At the r2SCAN+rVV10 level, orthorhombic MgRu2Te5 [Cmc2_1] shows a volume of the conventional unit cell (160 atoms) of 3768 Å³ and a volume per atom of 23.55 Å³.